- K₃MnN₃ in C2/m: r2SCAN meta-GGA net moment 0.00 μB per formula unit
- Rh₃SnBi in Pnma: r2SCAN meta-GGA net magnetic moment per formula unit 0.00 μB